Task: estimate the PBE+D3(BJ) result for SnPtS4 (No. 10).
Answer: cell volume 120.4 Å³, number of atoms in the cell 6 and volume per atom 20.07 Å³